r2SCAN+U gives NH5FeP3O10 (C2/c) a log moment slope with log volume of 0.00 and a hydrostatic bulk modulus of 63.6 GPa.

r²SCAN gives Ir5MoSc2B2 (P4/mbm) a volume of 13.8 Å³ per atom.

r2SCAN+rVV10 predicts that Ag2BaSbAs (P4/nmm) has an electrons per atom (filled shells, Ba 5p) of 6.0, a band centre from the Fermi level (filled shells, Ba 5p) of -13.51 eV, an electrons per atom (filled shells, Ag 4d) of 9.8, a band centre from the Fermi level (filled shells, Ag 4d) of -4.87 eV, an electrons per atom (filled shells, Sb 5s) of 1.7 and a band centre from the Fermi level (filled shells, Sb 5s) of -9.30 eV.

r2SCAN+rVV10 with HSE06 band edges predicts that AlSb(110) [F-43m] covered by SrBiO3(10-1) [P21/c] has a valence offset (film less substrate) of -0.982 eV and a conduction offset (film less substrate) of -1.45 eV.